DFT results

Q: What does DFT-r2SCAN give for Sr₂AgAu₃Zn₄ (P4̄m2)?
A: The imaginary part of the interband dielectric function at 3 eV is 4.7 and the imaginary part of the interband dielectric function at 5 eV is 4.8.

Task: estimate the r2SCAN+U result for Mg₆NiO₈ (Fm3̄m) (at 300 K).
Answer: upper cut-off frequency enclosing 50% of the integrated spectral thermal conductivity κ(ω) 120 1/cm and upper cut-off frequency enclosing 90% of the integrated spectral thermal conductivity κ(ω) 352 1/cm

Q: What does DFT-r2SCAN give for LaNbRh₂Bi₂ (Pmn2₁)?
A: The minimum niobium–rhodium bond distance d_min is 2.44 Å, the minimum rhodium–bismuth bond distance d_min is 2.68 Å and the minimum lanthanum–rhodium bond distance d_min is 2.95 Å.

Q: What does DFT-HSE06 give for KCeCr₂O₈ (P3̄m1)?
A: The computed minimum direct band gap is 1.93 eV.